{"compound": "orthorhombic ZnSiN₂", "system": "[001]–[100] shear strain: +1.8%", "method": "r2SCAN", "static dielectric constant": 9.4}
{"compound": "ErScO₂Te", "space_group": "#11", "method": "r2SCAN", "nearest neighbours (Sc–O) [Å]": 2.05, "nearest neighbours (Er–O) [Å]": 2.21, "nearest neighbours (Sc–Te) [Å]": 3.00}